Computed values

With DFT-r2SCAN, we obtain for Sc2RuZn3 (space group No. 194) a states at the Fermi level of 0.69 per eV per atom.
Calculations on YbMg2Bi2 (space group P-3m1) with r2SCAN with spin–orbit coupling (remark: The undoped crystal's own electrons and holes change the coefficient by 10 μV/K or more up to 10²¹ per cm³ at 300 K, up to 10²¹ at 600 K and up to 10²¹ at 900 K, and the second set's often at heavier doping and lower temperature too. Those values, of which some even have their sign reversed, hang on the overlap, and on giving electrons and holes the same relaxation time. r2SCAN can close a real gap; The holes are so heavy that they may hop rather than move in bands, which the calculation assumes) yield a undoped Seebeck coefficient with scattering by density of states (300 K) of -70 μV/K, a undoped Seebeck coefficient with scattering by density of states (600 K) of -54 μV/K and a undoped Seebeck coefficient with scattering by density of states (900 K) of -54 μV/K.
With DFT-r2SCAN, we obtain for LaNiPuS4 (space group No. 11) a magnetisation of 0.31 T and a spin polarisation at Fermi level of 80 %.
With DFT-PBEsol, we obtain for CdZn7Se2Te6 (space group No. 25) (+1.6% biaxial strain parallel to (010), zero out-of-plane strain) an energy relative to the unstrained cell of 5.068 meV/atom and a mean in-plane stress, positive in tension of 1.804 GPa.